## Al4Cu3Co (space group No. 123)
MACE-MPA-0 (machine-learned potential) results
unit-cell volume: 101.5 Å³
number of formula units Z: 1

## ZnBa3O4 (space group No. 38)
DFT (PBEsol) results
unit-cell volume: 343.2 Å³
number of atoms in the cell: 16

## Rh2CrTe4 (space group No. 12)
SevenNet-0 (machine-learned potential) results
unit-cell volume: 330.6 Å³
number of atoms in the cell: 14

## AuFeRb2F6 (space group No. 87)
r²SCAN+U results
unit-cell volume (Z = 2): 354.4 Å³
volume per atom: 17.72 Å³

## Bi2Sr2O2Te3 (space group No. 12)
DFT (PBEsol) results
unit-cell volume (Z = 2): 493.5 Å³
volume per atom: 27.42 Å³

## Sn4LaCa3 (space group No. 25)
MS2 results
unit-cell volume: 247.1 Å³
number of formula units Z: 1

## Sc2SbTe (space group Pmmn)
optB88-vdW results
unit-cell volume (Z = 2): 209.7 Å³

## Li3PSeS3 (space group No. 8)
MACE-MPA-0+D3(BJ) (machine-learned potential) results
unit-cell volume (Z = 2): 307.1 Å³